{"formula": "N₃PSr₂", "sg": "Cmce, no. 64", "xc": "r²SCAN", "centroid of the Sr-projected phonon DOS [cm-1]": 145, "centroid of the P-projected phonon DOS [cm-1]": 529, "centroid of the N-projected phonon DOS [cm-1]": 523}
{"formula": "C₅H₅BF₄KNO", "sg": "Pbcm, no. 57", "xc": "r2SCAN+rVV10", "centroid of the F-projected phonon DOS [cm-1]": 330}